Calculated properties

Crystal & Symmetry & Theory & Result \\
\hline
LiGeTaO5 & P21/c & r2SCAN meta-GGA & unit-cell volume 401.6 Å³; number of atoms in the cell 32; volume per atom 12.55 Å³ \\
Mo & - & SevenNet-l3i5 (machine-learned potential) & volume of the unit cell (2 atoms) 31.90 Å³; volume per atom 15.95 Å³ \\
MnFe2 & Fd-3m & r2SCAN meta-GGA & unit cell volume (24 atoms) 311.5 Å³ \\
monoclinic GaAl3P2Sb2 & Cm & r2SCAN meta-GGA & volume of the conventional unit cell 392.3 Å³; number of formula units Z 2 \\
Y4GaC2Bi & P-6m2 & r2SCAN meta-GGA & conventional cell volume 177.5 Å³; number of atoms in the cell 8 \\
triclinic TiV2O4 & P-1 & r²SCAN+U+rVV10 & unit-cell volume (Z = 1) 73.99 Å³ \\
trigonal EuSnN2 & P3m1 & MACE-MPA-0 (machine-learned potential) & volume of the unit cell (Z = 1) 71.75 Å³ \\
rhombohedral In3PO7 & R3m & DFT (PBEsol) & volume of the conventional unit cell (hexagonal axes, 33 atoms) 458.7 Å³ \\